First-principles data

We ran r²SCAN on hexagonal UAuSi (P-6m2, hexagonal) and found that its magnetic moment per formula unit is 0.00 μB.
When hexagonal CaAl2P2 (P6_3/mmc, hexagonal) is calculated with r²SCAN+rVV10, the magnetic moment per formula unit is 0.00 μB.
When La4UReRu (Cc) is calculated with r²SCAN (remark: the magnetic order is undecided), the magnetic moment per formula unit is 0.00 μB.
When Na3YBr6 (P21/c) is calculated with r²SCAN, the magnetic moment per formula unit is 0.00 μB.
We ran r²SCAN+rVV10 on tetragonal thallium(I) selenide (Tl2Se) (I422, tetragonal) and found that its magnetic moment per formula unit is 0.00 μB.
We ran r²SCAN on ThMgCo2 (Pmma) and found that its magnetic moment per formula unit is 2.87 μB.
We ran r²SCAN on CeCuAs2 (P4/nmm) and found that its magnetic moment per formula unit is 0.75 μB.
When rhombohedral Tl3MnSc3S8 (R-3m, rhombohedral) is calculated with r²SCAN, the magnetic moment per formula unit is 0.00 μB.
We ran HSE06 on tetragonal lanthanum copper oxytelluride (LaCuOTe) (P4/nmm, tetragonal) and found that its magnetic moment per formula unit is 0.00 μB.
We ran HSEsol on SrBe2P2 (I4/mmm) and found that its magnetic moment per formula unit is 0.00 μB.
We ran r²SCAN+D4 on Bi2Te (P-3m1) and found that its magnetic moment per formula unit is 0.00 μB.
We ran r²SCAN on tetragonal Mn4Ni15Sb (P4/mmm, tetragonal) and found that its magnetic moment per formula unit is 23.03 μB.
When monoclinic BaCuMnSe3 (P2_1/m, monoclinic) is calculated with PBEsol, the magnetic moment per formula unit is 3.99 μB.
When Mn3Ni8Cu2Ga3 (P4/mmm) is calculated with r²SCAN, the magnetic moment per formula unit is 14.44 μB.
We ran r²SCAN+rVV10 on half-Heusler LuPtSb and found that its magnetic moment per formula unit is 0.00 μB.
We ran r²SCAN+rVV10 on tetragonal CuGaGe2P4 (I-4, tetragonal) and found that its magnetic moment per formula unit is 0.00 μB.
We ran r²SCAN on orthorhombic Bi24V2O41 (P222, orthorhombic) and found that its magnetic moment per formula unit is 0.00 μB.
When hexagonal K2Ca3Rh9P7 (P-6, hexagonal) is calculated with r²SCAN+rVV10, the magnetic moment per formula unit is 0.00 μB.
When tetragonal Lu2ZrSbO4 (P4/mmm, tetragonal) is calculated with r²SCAN, the magnetic moment per formula unit is 0.00 μB.
When cubic VNiSi (F-43m, cubic) is calculated with r²SCAN (remark: another spin order may be lower), the magnetic moment per formula unit is 1.00 μB.
When tetragonal Eu4Bi2O (I4/mmm, tetragonal) is calculated with HSE06, the magnetic moment per formula unit is 28.0 μB.
We ran BEEF-vdW on Fe6AlGe (P4/mmm) and found that its magnetic moment per formula unit is 13.49 μB.
When rhombohedral LiErS2 (R-3m, rhombohedral) is calculated with PBEsol (remark: other calculations of this phase find no net moment), the magnetic moment per formula unit is 2.99 μB.
When orthorhombic NbNBr (Pmmn, orthorhombic) is calculated with r²SCAN+rVV10, the magnetic moment per formula unit is 0.00 μB.